DFT results

formula	space group	method	molecular-field ordering temperature [K]	TCW [K]	magnon band width [meV]
Y8SnBi5	I-4	r2SCAN meta-GGA	665	665	869
Sr3NiIr2O9	P-3m1	r2SCAN meta-GGA	740	672	405